Computed values

crystal & space group & case & functional & result \\
\hline
BaCuMnTe$_{3}$ & Cmcm, #63 & - & r²SCAN+rVV10 & resistivity times mean free path along worst axis 51.9 ×10⁻¹⁶ Ω m²; spin polarisation of current 79 % \\
RuFeIr4 & Pmmm & - & PBEsol+SOC & magnetic moment 0.32 μB/atom \\
AgIn3P2Te2 & P-4m2 & (001) surface & r²SCAN+rVV10 & surface ionization energy 5.41 eV \\
Sc$_{4}$NiRu$_{2}$In & R-3m, #166 & - & r2SCAN meta-GGA & states at the Fermi level per eV per atom of its element (Sc 3d) 0.31; states at the Fermi level per eV per atom of its element (Ni 3d) 0.38; states at the Fermi level per eV per atom of its element (Ru 4d) 0.27; states at the Fermi level per eV per atom of its element (In 5s) 0.036; states at the Fermi level per eV per atom of its element (In 5p) 0.37 \\